cubic Ir2TiY [Fm-3m, #225]
functional: r2SCAN meta-GGA
unscreened free-electron (Drude) plasma energy: 4.63 eV
lowest plasmon frequency: 13.22 eV
plasmonic FOM (−Re ε/Im ε) at 633 nm: 0.35
total solar absorptance of an opaque surface: 40 %
visible transmittance T_vis at a film thickness of 10 nm: 34 %
average interband ε₂ between 800 and 2500 nm: 44